Computed values

The (110) surface of cubic Li2RhBi (#216) was studied in r2SCAN+rVV10, where its surface energy equals 0.91 J/m².
The (10-11) surface of hexagonal LuTaP2 (#194) was studied in r2SCAN, where its surface energy equals 1.50 J/m².
Within r2SCAN+rVV10, the (102) surface of CrO(PO4) (Pnma) (remark: may be polar) is found to have a surface energy of 0.84 J/m².
Within SG4, the (100) surface of orthorhombic TaPt2Ni (#59) (thickness t = 11.0 Å) (remark: doubtful: it includes the strain energy of another functional's geometry) is found to have a surface energy of 2.40 J/m².
The (110) surface of monoclinic strontium dioxide (#15) (top layer O, then Sr) was studied in r2SCAN, where its surface energy equals 1.10 J/m².
The (001) surface of tetragonal cadmium diphosphide was studied in r2SCAN, where its surface energy equals 0.49 J/m².
The (100) surface of cubic BaPbNbVO6 (#216) was studied in r2SCAN, where its surface energy equals 0.99 J/m².
The (22-3) surface of monoclinic Cu2CdGeO4 (#15) was studied in r2SCAN, where its surface energy equals 0.82 J/m².